1. Cs4Li4Te3Se (I4mm, tetragonal): PET-MAD-S 1.6 (machine-learned potential) unit cell volume 806.4 Å³, number of formula units Z 2, volume per atom 33.60 Å³
2. intermetallic NbMoRuPt (Ama2, orthorhombic): r²SCAN+SOC unit cell volume 248.9 Å³, number of formula units Z 4
3. Mg6TiS8 (magnesium titanium sulfide) (Fm-3m, cubic): r2SCAN meta-GGA unit cell volume 1105 Å³, number of atoms in the cell 60
4. dysprosium(III) bromide (C2/m, monoclinic): r²SCAN+rVV10 unit cell volume 547.7 Å³, number of atoms in the cell 16